First-principles data

- ThCr2Si2-type SmNi2As2: r2SCAN unit cell volume 162.8 Å³, number of atoms in the cell 10
- Lu2CuPS2 (No. 5): r2SCAN unit cell volume (72 atoms) 1462 Å³
- Al2GaAs3 (No. 156): GFN1-xTB (tight binding) unit cell volume 134.7 Å³, number of atoms in the cell 6
- strontium orthogermanate (No. 139): AM05 unit cell volume 183.8 Å³, number of formula units Z 2